Computed values

At the MACE-MPA-0 (machine-learned potential) level, Cu3Ag (space group Pmmn) shows a unit cell volume (Z = 2) of 108.8 Å³.

According to MACE-MPA-0+D3(BJ) (machine-learned potential), Cd3ZnTe4 (space group Cm) has a unit cell volume (16 atoms) of 534.5 Å³.

At the r²SCAN level, CaCu6As2 (space group P4/mmm) shows a unit cell volume of 136.7 Å³ and a number of atoms in the cell of 9.

According to vdW-DF-C09, AuSnBi (space group F-43m) has a unit cell volume (Z = 4) of 327.2 Å³ and a volume per atom of 27.27 Å³.

According to r²SCAN, KPb7Mo8O32 (space group P-4) has a unit cell volume of 713.8 Å³, a number of atoms in the cell of 48 and a volume per atom of 14.87 Å³.

At the LDA level, TaWS2Se2 (space group P3m1) shows a unit cell volume of 113.2 Å³ and a number of formula units Z of 1.

According to LDA, FeCo2Pd (space group P3m1) has a unit cell volume (Z = 1) of 46.07 Å³.

According to PET-OMat-S (machine-learned potential), CaMg5AlGa (space group C2/c) has a unit cell volume of 755.3 Å³, a number of formula units Z of 4 and a volume per atom of 23.60 Å³.

According to r²SCAN, Sc6Zr14CdB38Bi (space group P3m1) has a unit cell volume of 655.2 Å³ and a number of formula units Z of 1.

At the r²SCAN level, LiN (space group Pmmm) shows a unit cell volume (4 atoms) of 36.32 Å³.

At the r²SCAN level, PrCoB4 (space group I4/mmm) shows a unit cell volume of 511.2 Å³, a number of formula units Z of 8 and a volume per atom of 10.65 Å³.

According to PBE+U, Eu2Pd2Al (space group Fdd2) has a unit cell volume (40 atoms) of 968.8 Å³.

At the PET-OMat-S (machine-learned potential) level, ordered In0.75Ga0.25Bi (space group I-42m) shows a unit cell volume (16 atoms) of 487.9 Å³.

At the HSEsol+SOC level, Cu5PO4Te (space group P4/nmm) shows a unit cell volume (Z = 2) of 285.7 Å³ and a volume per atom of 12.99 Å³.

According to SevenNet-0+D3(BJ) (machine-learned potential), ScGaAl2O6 (space group Cm) has a unit cell volume (Z = 2) of 199.3 Å³.

According to BEEF-vdW, Fe7InCN (space group F-43m) has a unit cell volume (Z = 4) of 462.7 Å³ and a volume per atom of 11.57 Å³.

According to r²SCAN, CePO4 (space group I41/a) has a unit cell volume (Z = 4) of 290.4 Å³.

At the MACE-MPA-0 (machine-learned potential) level, LiBa4TaNb2O12 (space group I4/mmm) shows a unit cell volume of 579.5 Å³ and a number of formula units Z of 2.

According to r2SCAN+rVV10, CdZnSnO4 (space group Imma) has a unit cell volume of 353.7 Å³, a number of atoms in the cell of 28 and a volume per atom of 12.63 Å³.

According to PET-OMat-S (machine-learned potential), NiAs-type CrAs (space group P63/mmc) has a unit cell volume of 65.90 Å³ and a number of atoms in the cell of 4.

At the GGA-PBE level, La2WS6 (space group R-3) shows a unit cell volume (hexagonal axes) of 605.1 Å³, a number of formula units Z of 3 and a volume per atom of 22.41 Å³.

According to r2SCAN+rVV10, In6GaBi2 (space group C2/m) has a unit cell volume (Z = 2) of 487.8 Å³ and a volume per atom of 27.10 Å³.

According to GGA-PBEsol, TiNi2Al (space group Fm-3m) has a unit cell volume of 197.9 Å³ and a number of formula units Z of 4.

According to MACE-MPA-0 (machine-learned potential), B5N2P2As (space group Imm2) (remark: doubtful: it relaxed to a cell whose proportions differ from the given one's by over 8%) has a unit cell volume of 190.2 Å³ and a number of atoms in the cell of 20.